Q: What does r2SCAN+rVV10 give for tetragonal Sr5Tl4I2 (I4/mmm)?
A: The largest minus smallest principal plasma frequency is 4.63 eV.